compound  space group  theory  result
MgRuPBi  R3m  PBE  unit-cell volume (hexagonal axes, 12 atoms) 265.1 Å³; volume per atom 22.09 Å³
LiAlO2  C2/m  r²SCAN  cell volume (24 atoms) 186.7 Å³